First-principles data

GGA-PBE run on silver metavanadate (Pbcm) finished: volume of the unit cell = 417.2 Å³, number of formula units Z = 4
MS-B86bl run on Ca6CTeCl6 (P4/mmm) finished: cell volume V (14 atoms) = 393.3 Å³
MACE-MPA-0 (machine-learned potential) run on Hf3Ni2Si3 (Cmcm) finished: cell volume = 488.5 Å³, number of formula units Z = 4
LDA run on LiTaO3 (Cmcm) finished: unit cell volume (Z = 4) = 266.8 Å³
r2SCAN+U run on Cs2MnBr5 (P4/mmm) finished: cell volume V (Z = 1) = 311.4 Å³
optB88-vdW run on Ta2MoGa (P4/mmm) finished: volume of the unit cell (4 atoms) = 67.10 Å³
AM05 run on diindium tritelluride (Cc) finished: unit cell volume (Z = 4) = 732.2 Å³
r2SCAN+rVV10 run on Sn3AsBr3 (R3m) finished: conventional cell volume (hexagonal axes) = 668.2 Å³, number of formula units Z = 3
r²SCAN run on KBa3Pt8 (R3m) finished: volume of the conventional unit cell (hexagonal axes, Z = 3) = 749.5 Å³
HSE run on Mn2NiSn (P4/mmm) finished: unit cell volume (Z = 1) = 67.51 Å³
r²SCAN run on HfTiP (Pnma) finished: unit cell volume = 192.7 Å³, number of atoms in the cell = 12
GFN1-xTB (tight binding) run on Ga3Al3As5Bi (P3m1) finished: unit cell volume = 301.1 Å³, number of formula units Z = 1